DFT results

When ordered Ga0.5Al0.5I2 [#52] is calculated with a calculation of effective masses (r2SCAN on HSE06's structure, without spin-orbit coupling), the distance from the electrons' edge to the other spin's is 0.00 eV, the electrons' distance to the next band at their edge is 0.09 eV, the holes' least distance to the next band, among the states near their edge is 0.00 eV, the hole mass in the lightest direction is 3.68 mₑ, the hole mass in the heaviest direction is 10.82 mₑ and the distance from the holes' edge to the other spin's is 0.00 eV. When Be3Ga4AlSi3BN12 [#7] is calculated with a calculation of effective masses (r2SCAN on HSE06's structure, without spin-orbit coupling), the distance from the electrons' edge to the other spin's is 0.00 eV, the electrons' distance to the next band at their edge is 0.76 eV, the holes' least distance to the next band, among the states near their edge is 0.00 eV, the hole mass in the lightest direction is 0.86 mₑ, the hole mass in the heaviest direction is 3.47 mₑ and the distance from the holes' edge to the other spin's is 0.00 eV.